{"compound": "TaRh2Ru", "space_group": "#123", "system": "using the TaRh2Ni cell parameters", "method": "r2SCAN meta-GGA", "phonon-limited basal-plane resistivity at room temperature [μΩ·cm]": 10.09, "c-axis electron-phonon resistivity at room temperature [μΩ·cm]": 8.662, "electron-phonon interaction constant lambda": 0.382, "mean free path l_e of conduction electrons at room temperature [nm]": 9.294}
{"compound": "BaGa2UI8", "space_group": "#10", "method": "r²SCAN+U", "largest local spin moment inside an integration sphere [μB]": 2.12}
{"compound": "ScZrGa4", "space_group": "F-43m", "method": "MACE-MPA-0 (machine-learned potential)", "wavenumber of the lowest-lying optical phonon at the Brillouin zone centre (negative if imaginary) [cm-1]": 65.92}
{"compound": "VTe3", "space_group": "#14", "method": "r²SCAN+rVV10", "electron effective mass [mₑ]": 4.30}
{"compound": "triclinic La2W2O9", "system": "T/K = 300", "method": "r2SCAN meta-GGA", "lattice thermal conductivity [W/m-K]": 1.8, "isotopically pure κ_ph [W/m-K]": 1.8, "κ_lat (grain size 100 nm) [W/m-K]": 1.6, "phononic thermal diffusivity [mm²/s]": 0.77, "constant-volume heat capacity [MJ/(m³ K)]": 2.34, "C_v-weighted anharmonic phonon linewidth as % of frequency": 3.0}
{"compound": "Hf2Si", "space_group": "I4/mcm", "system": "(100) surface, 6.5 Å film", "method": "HISS", "electronic DOS in a window of about ±0.2 eV centered on the Fermi energy [states/eV per atom]": 0.446}
{"compound": "SrVSbO6", "space_group": "#2", "system": "P-1 atomic arrangement with 33% mixed pairs", "method": "HSE06 hybrid DFT", "computed band gap [eV]": 4.07}
{"compound": "zinc-blende AlAs", "space_group": "F-43m", "system": "no spin", "method": "r²SCAN+rVV10", "ΔH_f [eV per atom]": -0.61, "experiment": "AlAs (F-43m): formation enthalpy -27.8 kcal/mol (298 K)"}
{"compound": "Ag5In3", "space_group": "#65", "method": "r2SCAN meta-GGA", "width of the photon-energy range with hyperbolic dispersion [eV]": 0.00, "interband ε_2 averaged over 800–2500 nm": 48}
{"compound": "Ca2Rh5B4", "space_group": "#69", "system": "(111) surface plane, terminated by a half-occupied layer of Rh, with Ca beneath", "method": "r2SCAN meta-GGA", "E_vac − E_F [eV]": 3.37}
{"compound": "Sr2MnS3", "space_group": "Pnma", "system": "at 300 K", "method": "r2SCAN meta-GGA", "cubic force at classical thermal amplitudes (% of harmonic)": 20, "percent of heat-carrying phonon scattering due to four-phonon processes": 8, "coherence contribution to lattice thermal conductivity in percent": 9}
{"compound": "YSc2Al2", "space_group": "#127", "method": "r2SCAN meta-GGA", "width of the photon-energy range with hyperbolic dispersion [eV]": 0.00, "interband ε_2 averaged over 800–2500 nm": 37}
{"compound": "Al2TaNbO8", "space_group": "#8", "system": "neutral vacancy on the Al sublattice (V_Al) (site 1 of 2), supercell size: 36 atoms", "method": "MS0", "total spin magnetic moment of the cell [μB]": 3, "largest local spin magnetic moment μ_spin [μB]": 0.684}
{"compound": "SrCa2Bi2", "space_group": "#164", "method": "r²SCAN+rVV10", "F_vib including zero-point energy at 50 K [meV per atom]": 19, "F_vib including zero-point energy at 100 K [meV per atom]": 11, "F_vib including zero-point energy at 200 K [meV per atom]": -18, "F_vib including zero-point energy at 298 K [meV per atom]": -59, "F_vib including zero-point energy at 600 K [meV per atom]": -229, "F_vib including zero-point energy at 1000 K [meV per atom]": -514}
{"compound": "Sr4Nb2O9", "space_group": "#1", "method": "r2SCAN meta-GGA", "energy above the convex hull [meV per atom]": 37, "cohesive energy [eV per atom]": 6.19, "crystallographic density D_x [g/cc]": 5.23}
{"compound": "La2CuGe3", "space_group": "#69", "method": "r2SCAN meta-GGA", "density of states at the Fermi energy [per eV per atom]": 0.32}
{"compound": "AgAu5Zn3", "space_group": "#193", "method": "r2SCAN meta-GGA", "unscreened intraband plasma energy [eV]": 7.92, "lowest of the three principal unscreened plasma energies [eV]": 7.46, "plasmonic FOM (−Re ε/Im ε) at 633 nm": 2.1, "solar absorptance α_s (opaque) [%]": 19, "visible light transmittance of a 10 nm film [%]": 38, "width of the photon-energy range with hyperbolic dispersion [eV]": 0.00}
{"compound": "ReWS3Se", "space_group": "#156", "method": "r²SCAN+D3(BJ)", "crystallographic density D_x [g/cc]": 8.249, "mean NN distance [Å]": 2.415, "lattice parameter along the a axis [Å]": 3.169, "c [Å]": 12.62, "Re-site bond length averaged over the 6 nearest neighbours [Å]": 2.459}
{"compound": "MgBePb2As4", "space_group": "I-4", "method": "Boltzmann equation in r²SCAN+rVV10", "remark": "without scattering by electrons", "max-to-min anisotropy ratio of the phonon thermal conductivity at room temperature from r²SCAN BTE calculations": 1.12, "smallest eigenvalue of the κ_L tensor at room temperature (r2SCAN-BTE) [W/m-K]": 7.57, "r²SCAN+rVV10 κ_l,avg at room temperature [W/m-K]": 8.2}
{"compound": "RbMnAsCl6", "space_group": "#149", "method": "HSE06 hybrid DFT", "computed smallest direct gap [eV]": 4.48}
{"compound": "Rh4CoNi5", "space_group": "C2/m", "method": "HSE06 hybrid DFT", "computed band gap [eV]": 0.00}
{"compound": "Li2CrOCl5", "space_group": "#8", "method": "HSE06 hybrid DFT", "first-shell ⟨d⟩ at the Cl site [Å]": 2.389}
{"compound": "K3Al2As3", "space_group": "#11", "method": "HSE06 hybrid DFT", "computed band gap [eV]": 2.09}
{"compound": "Rh(001) on LiCl(001) (rock salt structure)", "method": "r²SCAN+rVV10", "remark": "this method failed a lab check: a work of adhesion's change between two substrates", "interface separation energy [J m-2]": 0.69, "effective work of adhesion min(W_sep, 2γ_metal) [J m-2]": 0.69, "wetting angle [degrees]": 141}